First-principles data

crystal & space group & functional & result \\
\hline
HgI2Pb & R3m, No. 160 & r²SCAN+rVV10 & energy above hull 99 meV/atom; cohesive energy 2.14 eV/atom; density 6.59 g/cm³; formation energy with spin-orbit coupling -0.365 eV/atom \\
HgNpO8P2 & C2/m, No. 12 & r2SCAN & energy above hull 5 meV/atom; cohesive energy 5.29 eV/atom; density 5.56 g/cm³; formation energy with spin-orbit coupling -2.429 eV/atom \\
CaO20P4V4 & P-1, No. 2 & r²SCAN+U & energy above hull 115 meV/atom; density 3.37 g/cm³ \\
AgF6V & C2/m, No. 12 & r2SCAN & energy above hull 9 meV/atom; cohesive energy 4.15 eV/atom; density 3.93 g/cm³ \\